Simulation summary

At the the study of adsorption in HSE06 (starting from r2SCAN+rVV10's structures) level, a monoclinic AgAuSnTe₃(001) slab (space group P2₁/m, #11) (remark: on one of two sides that nearly tie) shows an adsorption energy E_ads of H at the HSE06 level of -0.037 eV, an E_ads of CO (HSE06) of -0.02 eV and a ΔE_ads(H) − ΔE_ads(CO) (HSE06) of -0.02 eV. At the the study of adsorption in HSE06 (starting from r2SCAN+rVV10's structures) level, a monoclinic CuIn₂AsTe₂(010) slab (space group Cc, #9) shows an adsorption energy E_ads of H at the HSE06 level of 0.10 eV.